Calculated properties

1. Tm(SO₄)(OH) [P2₁/c], T/K = 300: r²SCAN heat-carrier mean free path (median) 25 nm, median velocity of the phonons responsible for heat conduction 2.3 km s⁻¹, median τ_ph (heat carriers) 7.8 ps
2. AuAlSe₂ [P4₂/m], T/K = 600: r²SCAN+rVV10 heat-carrier mean free path (median) 6.8 nm, median velocity of the phonons responsible for heat conduction 1.5 km s⁻¹, median τ_ph (heat carriers) 6.6 ps